Simulation summary

r2SCAN gives Mg<sub>2</sub>HfZr<sub>4</sub> (space group Cmmm, No. 65) a magnitude of the Hf quadrupole coupling constant of 175 MHz and a highest-frequency Hf NQR line of 37.4 MHz.
r2SCAN gives CaLa<sub>2</sub>Cu<sub>9</sub> (space group R-3m, No. 166) a magnitude of the La quadrupole coupling constant of 32.7 MHz and a highest-frequency La NQR line of 7.00 MHz.